DFT results

Within PBEsol, Hg2Pb2AsP2Sb in C2 (on the lattice of Cd2Pb2AsP2Sb) (remark: without LO-TO splitting) is found to have a top optical phonon of 276 cm-1. Within PET-OMat-S+D3(BJ) (machine-learned potential), orthorhombic Cu₂MgSiSe₂Te₂ in Fmm2, no. 42 (remark: without LO-TO splitting) is found to have a top optical phonon of 381 cm-1. Within r2SCAN, rhombohedral CsK(ClO₄)₂ in R3̄m, no. 166 (remark: without LO-TO splitting) is found to have a top optical phonon of 1142 cm-1. Within r2SCAN, D019 Mg₃Sn (remark: without LO-TO splitting) is found to have a top optical phonon of 260 cm-1. Within LDA, TiSe in P63/mmc (-0.5% uniaxial strain along [0001]) (remark: without LO-TO splitting) is found to have a top optical phonon of 281 cm-1. Within r2SCAN, tetragonal K₂HgSiS₄ in I4̄2m, no. 121 (remark: without LO-TO splitting) is found to have a top optical phonon of 520 cm-1. cubic FrCsAgAlCl₆ in F4̄3m, no. 216 was studied in PBEsol+SOC (remark: without LO-TO splitting), where its top optical phonon equals 310 cm-1. Within MACE-MPA-0 (machine-learned potential), cubic Mg₂ScAu in F4̄3m, no. 216 (remark: without LO-TO splitting) is found to have a top optical phonon of 255 cm-1. Within r2SCAN, trigonal BaTiRuO₆ in P312, no. 149 (remark: has imaginary modes; without LO-TO splitting) is found to have a top optical phonon of 716 cm-1. Within MACE-MPA-0 (machine-learned potential), AlB2-type ScZn₂ (remark: without LO-TO splitting) is found to have a top optical phonon of 198 cm-1. NiRuSbO6 in P-31c was studied in r2SCAN+U (remark: without LO-TO splitting), where its top optical phonon equals 695 cm-1. Within HSE06, orthorhombic WRu in Pmma, no. 51 (on the lattice of WPt) (remark: without LO-TO splitting) is found to have a top optical phonon of 180 cm-1.